Computed values

Within DFT (PBE), ordered Si₀.₅Ge₀.₅C₂N₄ (space group P-43m) is found to have a unit cell volume (14 atoms) of 313.4 Å³ and a volume per atom of 22.39 Å³.
Au₃Sn (space group Fm-3m) was studied in MACE-MPA-0 (machine-learned potential), where its conventional cell volume (Z = 4) equals 316.4 Å³.